First-principles data

Ti$_{5}$RuFe$_{4}$ (P4/mmm) was studied in MACE-MPA-0 (machine-learned potential), where its cell volume V equals 132.7 Å³ and its number of atoms in the cell equals 10.
MoSeS (P$\bar{3}$m1) was studied in r²SCAN+D4, where its cell volume V equals 117.9 Å³, its number of atoms in the cell equals 6 and its volume per atom equals 19.65 Å³.
SrAg4Sb2 (R-3m) was studied in SevenNet-0 (machine-learned potential), where its cell volume V (hexagonal axes, 21 atoms) equals 501.9 Å³ and its volume per atom equals 23.90 Å³.
Ca$_{2}$ZnGe (Pmn2$_{1}$) was studied in r²SCAN, where its cell volume V (Z = 2) equals 202.3 Å³ and its volume per atom equals 25.29 Å³.